First-principles data

Se2O2F2 (space group C2) by r2SCAN and r2SCAN+rVV10 (remark: signs depend on the cell's orientation) -> Pockels coefficient r41 -2.49 pm/V, Pockels coefficient r43 1.01 pm/V